Task: estimate the r²SCAN+U, Reuss's bound at 300 K result for tetragonal TaMo2B3O12 (space group I41/amd).
Answer: B_Reuss at room temperature at the r2SCAN+U level 252.3 GPa